Simulation summary

We ran GGA-PBEsol on a (011̄2)-oriented surface of rhombohedral V₈Sn (R3̄, no. 148) and found that its vacuum work function is 4.04 eV.
We ran r2SCAN meta-GGA on tetragonal Pt₉Zn₂Sb (P4/mmm, no. 123) and found that its magnitude of e²qQ/h at the Sb site is 87.7 MHz and its highest ν_NQR(Sb) is 26.3 MHz.
When monoclinic Zr₂SnTiTe₈ (C2/m, no. 12) (+3% biaxial strain in the (001) plane) is calculated with r2SCAN+D3(BJ), the lattice constant a is 14.32 Å, the unit-cell parameter b is 8.276 Å, the unit-cell edge length c is 8.160 Å, the mass density is 5.843 g cm⁻³, the ⟨dNN⟩ is 2.859 Å and the shortest Ti nearest-neighbour distance is 2.800 Å.
We ran HSE06 hybrid DFT on tetragonal SrLaCuO₄ (I4mm, no. 107) and found that its calculated smallest direct gap is 2.02 eV.
We ran r2SCAN+rVV10 with HSE06 band edges on Ibam SiS2(100) on P63/mmc MoTe2(0001) and found that its valence band lineup (film measured from the substrate) is -1.77 eV and its conduction band lineup (film measured from the substrate) is 0.90 eV.
When n-type carriers in 6H-carborundum (P6₃mc, no. 186) is calculated with HSE06 + spin-orbit coupling, the Seebeck coefficient at 600 K and a carrier concentration of 1e+18 cm⁻³ is -631 μV K⁻¹, the Seebeck coefficient at 600 K and a carrier concentration of 1e+19 cm⁻³ is -433 μV K⁻¹, the Seebeck coefficient at 600 K and a carrier concentration of 1e+20 cm⁻³ is -238 μV K⁻¹ and the Seebeck coefficient at 600 K and a carrier concentration of 1e+21 cm⁻³ is -77 μV K⁻¹.
When B1 KF (100) on top of monoclinic SrSiO₃ (111̄) is calculated with r2SCAN+rVV10 with HSE06 band edges, the valence band lineup (film measured from the substrate) is -0.891 eV and the conduction band lineup (film measured from the substrate) is 1.05 eV.
When trigonal Ta₃SeI₄Br₃ (P3m1, no. 156) is calculated with r2SCAN+rVV10, the VB1–VB2 splitting is 0.00 eV.